Q: What does r2SCAN meta-GGA give for monoclinic Na2GaAs2 (space group C2/m, #12)?
A: The solar absorptance of an opaque sample is 66 %, the daylight transmittance of a 10 nm film is 46 %, the spectral width of the hyperbolic regime is 0.74 eV and the average interband ε₂ between 800 and 2500 nm is 2.3.

Q: What does r2SCAN+rVV10 give for rhombohedral KInH (space group R-3m, #166)?
A: The solar absorptance of an opaque sample is 65 %, the daylight transmittance of a 10 nm film is 40 %, the spectral width of the hyperbolic regime is 0.00 eV and the average interband ε₂ between 800 and 2500 nm is 7.0.

Task: estimate the r2SCAN+rVV10 result for rhombohedral PaOBrCl (space group R3m, #160).
Answer: solar absorptance of an opaque sample 78 %, daylight transmittance of a 10 nm film 97 %, spectral width of the hyperbolic regime 0.26 eV and average interband ε₂ between 800 and 2500 nm 7.1

Task: estimate the r2SCAN+rVV10 result for orthorhombic RbCH4 (space group Pnma, #62).
Answer: solar absorptance of an opaque sample 34 %, daylight transmittance of a 10 nm film 97 %, spectral width of the hyperbolic regime 0.54 eV and average interband ε₂ between 800 and 2500 nm 4.1

Task: estimate the r2SCAN meta-GGA result for AgBiSn2S4 (space group P2/m).
Answer: solar absorptance of an opaque sample 49 %, daylight transmittance of a 10 nm film 18 %, spectral width of the hyperbolic regime 0.00 eV and average interband ε₂ between 800 and 2500 nm 15

Task: estimate the r2SCAN meta-GGA result for rhombohedral Ti3Ru4Si (space group R-3m, #166).
Answer: solar absorptance of an opaque sample 42 %, daylight transmittance of a 10 nm film 10 %, spectral width of the hyperbolic regime 0.00 eV and average interband ε₂ between 800 and 2500 nm 8.4

Q: What does r2SCAN meta-GGA give for antiperovskite Gd3AlC?
A: The solar absorptance of an opaque sample is 53 %, the daylight transmittance of a 10 nm film is 26 % and the average interband ε₂ between 800 and 2500 nm is 21.

Q: What does r2SCAN meta-GGA give for CuScTiS4 (space group Imma)?
A: The solar absorptance of an opaque sample is 63 %, the daylight transmittance of a 10 nm film is 41 %, the spectral width of the hyperbolic regime is 0.00 eV and the average interband ε₂ between 800 and 2500 nm is 7.2.